With r2SCAN, we obtain for rhombohedral GaAl6 (R-3m, No. 166) a theoretical density of 3.43 g/cm3, an energy relative to competing phases of 35 meV atom⁻¹, an E_coh of 3.46 eV atom⁻¹ and a density of states at the Fermi level of 0.37 per eV per atom. With r2SCAN, we obtain for tetragonal Zr4MoCoSi2 (I4/mcm, No. 140) a theoretical density of 6.79 g/cm3, an energy relative to competing phases of 117 meV atom⁻¹, an E_coh of 5.87 eV atom⁻¹ and a density of states at the Fermi level of 0.81 per eV per atom. As measured, VO2 (P21/c) has a density of 4.65 g/cm³. Calculations on VO2(M1) with r2SCAN+U+rVV10 yield a theoretical density of 4.68 g/cm3 and an energy relative to competing phases of -19 meV atom⁻¹. Calculations on tetragonal Co7Pd (P4/mmm, No. 123) with r2SCAN yield a theoretical density of 9.35 g/cm3, an E_coh of 4.62 eV atom⁻¹ and a density of states at the Fermi level of 0.96 per eV per atom.